Computed values

At the r²SCAN level, Rb₂NbI₆O₁₈ (R3̄, rhombohedral) shows an electron mass m* in the basal (ab) plane of 2.3 m_e and a me* along c of 4.4 m_e.